DFT results

Q: What does r2SCAN give for orthorhombic ZrAgSn in #62?
A: The DOS at the Fermi level is 0.38 per eV per atom.

Q: What does r2SCAN give for Sr6InRu2O12 in C2/m?
A: The DOS at the Fermi level is 0.22 per eV per atom.

Task: estimate the r2SCAN result for Zr3Ni2Pd2Sb4 in Pm.
Answer: DOS at the Fermi level 0.29 per eV per atom

Task: estimate the r2SCAN result for ZrCu2Ga2 in I4/mmm.
Answer: DOS at the Fermi level 0.37 per eV per atom